Simulation summary

tetragonal TiNb<sub>4</sub>C<sub>4</sub> (space group I4/m), (0 0 1) slab by DFT-PBEsol → work function 3.85 eV
double perovskite LiBa<sub>2</sub>OsO<sub>6</sub>, (1 0 0) slab, O termination above 2 Ba by DFT (r2SCAN) → work function 3.13 eV